Computed values

## Sr$_3$NiRu$_2$O$_9$ (space group P-3m1)
HSE06 results
calculated energy gap: 2.5 eV

## ordered BaGa$_{3.5}$Al$_{0.5}$ (space group P-4m2)
r2SCAN results
bulk modulus: 55 GPa

## Al$_2$CS (space group P-4m2), nitrogen dopant on a carbon site, in the growth that favours it most
r2SCAN with HSE06 band edges results
E$_{form}$ (E$_F$ at midgap): -0.48 eV

## ErGa (space group Cmcm), (010)-oriented surface, outermost layer Er, subsurface Ga
r2SCAN results
surface energy per unit area: 0.9 J m⁻²

## Gd$_2$Co$_2$I (space group P-6m2)
r2SCAN results
calculated energy gap: 0.0 eV

## Ti$_3$NbMoGa$_3$ (space group P4mm)
r2SCAN results
V/N: 16 A^3/atom

## HfRh$_6$Ge$_4$ (space group P-6m2)
r2SCAN results
remark: metallic, and in good metals electrons carry most of the heat
bulk modulus divided by modulus of rigidity: 2.89
longitudinal sound velocity: 5.29 km/s
shear wave velocity: 2.58 km/s
average sound velocity: 2.89 km/s
Debye temp.: 349 K
minimum phonon thermal conductivity: 0.96 W/(m K)

## WCu7 (space group Fm-3m)
GFN1-xTB (tight binding) results
polycrystalline longitudinal elastic wave velocity v$_l$: 3.637 km/s
S-wave velocity of the polycrystalline material: 1.620 km/s
Debye temperature from elastic wave velocities: 222.7 K